compound	space group	functional	result
GaMo2ReO8	No. 8	DFT-r2SCAN	volume 10.6 Å³ per atom
NiSi64	R-3m	DFT-r2SCAN	energy above hull 28 meV/atom; cohesive energy 4.66 eV/atom; density 2.38 g/cm³
Ga2TaAsO8	No. 65	DFT-r2SCAN	volume 10.2 Å³ per atom
Ag5AuTe4	No. 12	r2SCAN+rVV10	states at the Fermi level per eV per atom of its element (Ag 4d) 0.095; states at the Fermi level per eV per atom of its element (Au 5d) 0.045; states at the Fermi level per eV per atom of its element (Te 5s) 0.016; states at the Fermi level per eV per atom of its element (Te 5p) 0.57